DFT results

Al$_{0.625}$Ga$_{0.375}$P/GaP$_{0.9375}$Sb$_{0.0625}$ heterostructure, coherently strained to (110)-oriented Al$_{0.625}$Ga$_{0.375}$P
functional: HSE06 with spin–orbit coupling
conduction-band edge of GaP$_{0.9375}$Sb$_{0.0625}$ above that of Al$_{0.625}$Ga$_{0.375}$P: 0.305 eV
valence-band edge of Al$_{0.625}$Ga$_{0.375}$P above that of GaP$_{0.9375}$Sb$_{0.0625}$: -0.622 eV
theoretical band gap of Al$_{0.625}$Ga$_{0.375}$P: 2.237 eV
theoretical band gap of GaP$_{0.9375}$Sb$_{0.0625}$: 1.920 eV

In$_{0.3125}$Ga$_{0.6875}$As/InP heterostructure, coherently strained to (001)-oriented InP
functional: HSE06 with spin–orbit coupling
conduction-band edge of InP above that of In$_{0.3125}$Ga$_{0.6875}$As: 0.280 eV
valence-band edge of In$_{0.3125}$Ga$_{0.6875}$As above that of InP: 0.515 eV
theoretical band gap of In$_{0.3125}$Ga$_{0.6875}$As: 0.589 eV
theoretical band gap of InP: 1.384 eV

Cd$_{0.25}$Mg$_{0.75}$Se/Cd$_{0.8125}$Mg$_{0.1875}$S heterostructure, coherently strained to (001)-oriented InP
functional: HSE06 with spin–orbit coupling
conduction-band edge of Cd$_{0.8125}$Mg$_{0.1875}$S above that of Cd$_{0.25}$Mg$_{0.75}$Se: -0.610 eV
valence-band edge of Cd$_{0.25}$Mg$_{0.75}$Se above that of Cd$_{0.8125}$Mg$_{0.1875}$S: 0.189 eV
theoretical band gap of Cd$_{0.25}$Mg$_{0.75}$Se: 2.855 eV
theoretical band gap of Cd$_{0.8125}$Mg$_{0.1875}$S: 2.433 eV

GaSb/In0.5Al0.5As on In0.55Ga0.45As(001)
functional: HSE06 with spin–orbit coupling
conduction-band edge of In$_{0.5}$Al$_{0.5}$As above that of GaSb: -0.370 eV
valence-band edge of GaSb above that of In$_{0.5}$Al$_{0.5}$As: 1.13 eV
theoretical band gap of GaSb: 0.650 eV
theoretical band gap of In$_{0.5}$Al$_{0.5}$As: 1.41 eV